First-principles data

At the r2SCAN shifted to the HSE06 gap level, Ag1 F6 K1 Na1 in C2, no. 5 shows a theoretical optical absorption onset relative to Eg of 0.03 eV, a direct absorption onset at α = 10 μm⁻¹ of 3.94 eV, a direct absorption coefficient at 589 nm of 0.00 per μm and an ideal PCE at 0.5 μm absorber thickness (direct transitions only) of 3.8 %.

According to r2SCAN, ScHfZr2 in P4/mmm has an average DOS within approximately ±0.2 eV of the Fermi level of 1.430 states/eV per atom, a Fermi velocity averaged over the Fermi surface of 3.096 10⁵ m/s, a direction-averaged Drude plasma frequency of 4.612 eV, a free-carrier plasma energy in the ab plane of 4.752 eV, a Drude plasma energy ħω_p along the c axis of 4.317 eV and an orientation-averaged ρλ product of 8.670 10⁻¹⁶ Ω m².